DFT results

| crystal | symmetry | case | functional | remark | WF [eV] |
|---|---|---|---|---|---|
| Hf2PdP2 (10-10) surface | P63/mmc, No. 194 | 13.5 Å thick | PBEsol | - | 3.85 |
| Hf3ZrS2Se6 | - | neutral vacancy on the Se sublattice (VSe) (site 6 of 6) in a sheet, 36-atom supercell | PBEsol | - | 4.88 |
| CoSe2 | - | (001) film, about 10 Å thick | WC | - | 5.22 |
| LaHg2 (11-22) surface | P6/mmm, No. 191 | - | r²SCAN | - | 3.30 |
| fluorite-type PtSn2 | Fm-3m | (100) surface, ending in 2 Sn over Pt | r²SCAN | - | 4.35 |
| CoCu2Al2 | I4mm | (110) surface, 8.4 Å film | HSE06 | - | 4.63 |
| YIr2O6 (11-20) surface | P-31m, No. 162 | 10.4 Å thick | LDA | not the ground state; doubtful | 5.70 |
| Au2TiAl (111) surface | Fm-3m, No. 225 | terminated by Al over Au | r²SCAN | - | 4.57 |
| Sc2RuIn | P4/mmm | (100) surface, ending in half a plane of Sc over RuIn | r²SCAN | - | 3.04 |
| Mn2Ir | Cmmm | (111) surface | r²SCAN | - | 4.25 |
| Ca2FeRhO6 (010) surface | P-1, No. 2 | terminated by CaO (out of CaO2) over O, Fe, O, CaO2 and Rh | r²SCAN | - | 4.46 |
| Au4Cu5Zn | C2/m | (100) surface, 13.4 Å film | r2SCAN+SOC | - | 4.72 |